SnZnCu2Se3S (space group P1), n-type conduction
functional: r²SCAN+SOC
remark: The undoped crystal's own electrons and holes change the coefficient by 10 μV/K or more up to 10¹⁸ per cm³ at 600 K and up to 10¹⁹ at 900 K, and the second set's often at heavier doping and lower temperature too. Those values hang on the gap, and on giving electrons and holes the same relaxation time. r2SCAN usually makes a gap too narrow. HSE06 gives these bands a gap of 0.86 eV
(PF/τ)_max (300 K, abs(S) ≥ 100 μV/K): 0.84 ×10¹⁰ W/(m K² s)
(PF/τ)_max (600 K, abs(S) ≥ 100 μV/K): 12 ×10¹⁰ W/(m K² s)

Ru5MnSc2Si2 (space group P4/mbm)
functional: DFT-r2SCAN
density of electronic states at ε_F: 0.63 per eV per atom

RuMo2Ti (space group F-43m), external pressure of 9 GPa
functional: DFT-PBEsol
lowest optical-branch frequency at the BZ center (negative for an imaginary mode): 201.9 cm-1

CuFeBr2Cl2 (space group P1)
functional: r²SCAN+U+rVV10 shifted to the HSE06 gap
refractive index in the long-wavelength limit: 2.20
high-frequency relative permittivity: 4.84
refractive index at 589 nm: 3.15
long-wavelength birefringence: 0.175
Δn(589 nm): 0.730
optical absorption edge at 1 μm⁻¹ (direct transitions only): 2.15 eV